formula; space group; theory; constant-volume heat capacity at 50 K [J/(mol K)]; constant-volume heat capacity at 100 K [J/(mol K)]; constant-volume heat capacity at 200 K [J/(mol K)]; constant-volume heat capacity at 298 K [J/(mol K)]; constant-volume heat capacity at 600 K [J/(mol K)]; constant-volume heat capacity at 1000 K [J/(mol K)]
AgNa2As; Cmcm; DFT-r2SCAN; 41.6; 74.8; 92.4; 96.4; 98.8; 99.6
SnZrS3; Pnma; r²SCAN+rVV10; 34.0; 69.5; 104.0; 114.5; 122.0; 123.5
FeNiMg30O32; P4/mmm; r²SCAN+U; 32; 269; 864; 1178; 1472; 1549
AgLaSe2; P2_1/c; r²SCAN+rVV10; 46.8; 78.4; 93.6; 96.8; 99.2; 99.6